Computed values

hybrid DFT (HSE06) run on Ag2TeSeS2 in Cc finished: calculated VBM–CBM gap = 1.89 eV
DFT (r2SCAN) run on Mn3IrSi in P213 finished: calculated VBM–CBM gap = 0.00 eV
DFT (r2SCAN) run on Pd5AlSb in P4/mmm finished: calculated VBM–CBM gap = 0.00 eV
DFT (r2SCAN) run on Pb5SnS5Se in P3m1 finished: calculated VBM–CBM gap = 0.47 eV
hybrid DFT (HSE06) run on KCuO2 in Cmcm finished: calculated VBM–CBM gap = 2.97 eV
hybrid DFT (HSE06) run on Y3RhPd2InSn2 in Amm2, (110) surface plane, 3.6-Å-thick slab finished: calculated VBM–CBM gap = 0.00 eV
hybrid DFT (HSE06) run on MoTe4Br in P-1 finished: calculated VBM–CBM gap = 1.32 eV
DFT (r2SCAN) run on TaW2Mo in Imm2 finished: calculated VBM–CBM gap = 0.00 eV